SevenNet-l3i5 (machine-learned potential) predicts that HfZr3S8 in Pmm2 has a cell volume of 254.1 Å³ and a number of formula units Z of 1.